Simulation summary

Formula	Space group	Functional	Remark	Result
AuSn3	Pm-3m	DFT (PBE)	-	unit cell volume (4 atoms) 100.2 Å³
Hf3Si5	P-62m	DFT (r2SCAN)	-	unit cell volume (8 atoms) 129.5 Å³
Fe4Rh3Ir9	P4/mmm	DFT (r2SCAN)	-	unit cell volume (16 atoms) 218.4 Å³
FeN	I4/mmm	BEEF-vdW	-	volume of the unit cell 34.61 Å³; number of formula units Z 2
MoF3	R-3c	BLYP	not the ground state	conventional cell volume (hexagonal axes) 345.0 Å³; number of formula units Z 6; volume per atom 14.37 Å³
Ni5MnTi2O12	R3	r2SCAN+U	-	volume of the conventional unit cell (hexagonal axes, 60 atoms) 582.6 Å³; volume per atom 9.710 Å³
Hf5TiS6	P-62m	hybrid DFT (HSE06)	-	unit-cell volume 199.9 Å³; number of atoms in the cell 12; volume per atom 16.66 Å³
Li4BaAs2	R-3m	hybrid DFT (HSE06)	-	unit cell volume (hexagonal axes, 21 atoms) 430.5 Å³; volume per atom 20.50 Å³